Computed values

With r2SCAN+rVV10, we obtain for NpLa<sub>3</sub>K<sub>4</sub>Se<sub>8</sub> in R-3m (remark: without LO-TO splitting) an ω<sub>max</sub>(Γ) of 176 cm⁻¹.
With DFT-r2SCAN, we obtain for AuAg in I4<sub>1</sub>/amd an interband ε<sub>2</sub> averaged over 800–2500 nm of 17.
Calculations on InMgCl<sub>3</sub> in Pnma with r2SCAN+rVV10 shifted to the HSE06 gap yield a calculated blueshift of the absorption onset from the bandgap of 0.00 eV, a direct absorption edge (α = 10 μm⁻¹) of 4.17 eV, an optical absorption coefficient for vertical transitions at a wavelength of 589 nm of 0.00 per μm and a maximum theoretical PV efficiency for a 0.5-micrometer-thick absorber (direct absorption only) of 9.0 %.
Calculations on CuPdCe<sub>2</sub>Sb<sub>4</sub> in P-4m2 with r2SCAN+rVV10 yield a 5d-projected electron count per Ce site in the occupied bands of 2.4, a centroid of the occupied Ce 5d PDOS (E<sub>F</sub> = 0) of -2.70 eV, a 4f-projected electron count per Ce site in the occupied bands of 1.1, a centroid of the occupied Ce 4f PDOS (E<sub>F</sub> = 0) of -0.51 eV, a 4d-projected electron count per Pd site in the occupied bands of 9.3 and a centroid of the occupied Pd 4d PDOS (E<sub>F</sub> = 0) of -3.23 eV.
Calculations on AuCa<sub>2</sub>As in Fm-3m with DFT-r2SCAN yield a lowest q = 0 optical phonon frequency ν<sub>opt</sub> (minus sign if imaginary) of 67.82 cm⁻¹.
With DFT-HSE06, we obtain for a nearest-neighbor Ca<sub>Y</sub>–Al<sub>Y</sub> pair in cubic Y<sub>2</sub>O<sub>3</sub> in Ia-3 (remark: the host may rearrange around Al_Y–Ca_Y(+1)) a total magnetic moment in charge state +1 of 2 μ_B.
Measurements on Ta3Bi7O18 (phase not stated) find a density of 9.395 g/cm³ (from XRD lattice parameters). Calculations on Ta<sub>3</sub>Bi<sub>7</sub>O<sub>18</sub> in P1 with DFT-r2SCAN yield a density of 9.28 g cm⁻³, an E<sub>hull</sub> (compound itself excluded from the hull) of 2 meV per atom and a cohesion energy of 5.27 eV atom⁻¹.
Calculations on the S<sub>i</sub> defect in HgMg<sub>2</sub>S<sub>3</sub> in Fdd2 with r2SCAN with HSE06 band edges (remark: further charges may be stable) yield a (+2/0) thermodynamic transition level above the valence band edge of 0.80 eV and a (+2/0) thermodynamic transition level below the conduction band edge of 1.95 eV.
Calculations on LaSrBa<sub>2</sub>O<sub>4</sub> in C2/m with DFT-HSE06 yield a mean atomic volume of 19 Å³/atom.
Calculations on Tl3SbS3 in R3m with r2SCAN + SOC (remark: The undoped crystal's own electrons and holes change the coefficient by 10 μV/K or more up to 10¹⁸ per cm³ at 900 K, and the second set's often at heavier doping and lower temperature too. Those values hang on the gap, and on giving electrons and holes the same relaxation time. r2SCAN usually makes a gap too narrow. HSE06 gives these bands a gap of 1.58 eV) yield an undoped Seebeck coefficient at 900 K of -360 uV/K.
Calculations on RbBiS<sub>4</sub>C<sub>4</sub>N<sub>4</sub> in P2<sub>1</sub>2<sub>1</sub>2 with DFT-r2SCAN yield an rms displacement of S along the a axis at 298 K of 0.182 angstrom, an RMS atomic displacement (S, b axis, 298 K) of 0.169 angstrom and a root-mean-square displacement of sulfur along the c axis at 298 K of 0.174 angstrom.
With DFT-r2SCAN, we obtain for Zn<sub>5</sub>Ag<sub>5</sub>Mg<sub>2</sub> in C2/m an E<sub>f</sub> of -0.1 eV atom⁻¹.
With r2SCAN+rVV10, we obtain for Pnma PtSi(100) on F-43m GaSb(110) (remark: this method failed a lab check: work of separation) a work of separation of 1.56 J/m2.
With DFT-r2SCAN, we obtain for Co<sub>2</sub>Fe<sub>6</sub>N in I4/mmm an ε<sub>1</sub> at 633 nm of 0.44 and an ε″(633 nm) of 23.
Calculations on cotunnite HfO<sub>2</sub> in Pnma with DFT-r2SCAN yield a 0 K compliance matrix element S<sub>11</sub> of 2.83 1/TPa, a 0 K compliance matrix element S<sub>22</sub> of 3.61 1/TPa, a 0 K compliance matrix element S<sub>33</sub> of 3.31 1/TPa, a 0 K compliance matrix element S<sub>12</sub> of -0.91 1/TPa, a 0 K compliance matrix element S<sub>13</sub> of -1.08 1/TPa and a 0 K compliance matrix element S<sub>23</sub> of -0.78 1/TPa.
With LDA+SOC, we obtain for PdIn in Pm-3m (+2.25% uniaxial strain along [111], other dimensions held) a lowest q = 0 optical phonon frequency ν<sub>opt</sub> (minus sign if imaginary) of 127.2 cm⁻¹.